With r²SCAN with independent particles and HSE06's gap, at 589 nm, we obtain for Rb$_2$TeI$_4$Cl$_2$ (I4/mmm, No. 139) (gap: HSE06, wavelength: 589, thickness: 500) a refractive index at 589 nm, if that lies below the direct gap of 2.72 and a birefringence at 589 nm, if that lies below the direct gap of 0.843.
Calculations on TlMgPS$_4$ (I222, No. 23) (gap: HSE06, wavelength: 589, thickness: 500) with r²SCAN+rVV10 with independent particles and HSE06's gap, at 589 nm yield a refractive index at 589 nm, if that lies below the direct gap of 2.32 and a birefringence at 589 nm, if that lies below the direct gap of 0.042.